Calculated properties

ordered Mg0.5Zn0.5Se (I-42d)
functional: r2SCAN+rVV10
maximum phonon frequency: 329 1/cm
highest zone-center longitudinal optical phonon frequency: 329 1/cm
average phonon frequency: 174 1/cm
first-moment Debye temperature: 334 K
largest phonon band gap: 49 1/cm
energy of zero-point lattice vibrations: 32.4 meV per atom

Ba2 O7 Sb2 (Imma)
functional: r²SCAN
maximum phonon frequency: 755 1/cm
highest zone-center longitudinal optical phonon frequency: 753 1/cm
average phonon frequency: 324 1/cm
first-moment Debye temperature: 622 K
largest phonon band gap: 0 1/cm
energy of zero-point lattice vibrations: 60.3 meV per atom

barium gallium selenide BaGa2Se4 (I422)
functional: r2SCAN+rVV10
maximum phonon frequency: 290 1/cm
average phonon frequency: 143 1/cm
first-moment Debye temperature: 274 K
largest phonon band gap: 21 1/cm
energy of zero-point lattice vibrations: 26.5 meV per atom
isochoric specific heat capacity (298 K): 0.280 J/(g K)

cesium scandium antimonide Cs3ScSb2 (Ibam)
functional: r2SCAN+rVV10
maximum phonon frequency: 251 1/cm